Simulation summary

* InPd$_{2}$Pu$_{2}$ (space group P4/mbm): r2SCAN B$_{0}$ 84 GPa